First-principles data

DFT (r2SCAN) run on Ti4MoN4 (I4/m) finished: nearest neighbours (Ti–N) = 2.07 Å, nearest neighbours (Mo–N) = 2.14 Å
DFT (r2SCAN) run on SrSbO2Br (Cmcm) finished: nearest neighbours (Sb–O) = 2.09 Å, nearest neighbours (Sr–O) = 2.55 Å, nearest neighbours (Sr–Br) = 3.22 Å
DFT (r2SCAN) run on NbWIr6 (P-6m2) finished: nearest neighbours (Ir–Ir) = 2.71 Å, nearest neighbours (W–Ir) = 2.73 Å, nearest neighbours (Nb–Ir) = 2.74 Å
r2SCAN+rVV10 run on C11H14O3 (P1) finished: nearest neighbours (C–H) = 1.09 Å, nearest neighbours (C–O) = 1.21 Å, nearest neighbours (C–C) = 1.33 Å
DFT (r2SCAN) run on La2O2(SO4) (C2/c) finished: nearest neighbours (S–O) = 1.47 Å, nearest neighbours (La–O) = 2.38 Å
DFT (r2SCAN) run on SrCaGa2Si2 (P63/mmc) finished: nearest neighbours (Ga–Si) = 2.40 Å, nearest neighbours (Ca–Si) = 3.17 Å, nearest neighbours (Sr–Ga) = 3.29 Å
DFT (r2SCAN) run on SrAgZnGe2 (I-4m2) finished: nearest neighbours (Ge–Ge) = 2.50 Å, nearest neighbours (Ag–Ge) = 2.64 Å, nearest neighbours (Zn–Ge) = 2.64 Å, nearest neighbours (Sr–Ge) = 3.34 Å
r2SCAN+rVV10 run on Mg(BF4)3 (P63/m) finished: nearest neighbours (B–F) = 1.38 Å, nearest neighbours (Mg–F) = 2.02 Å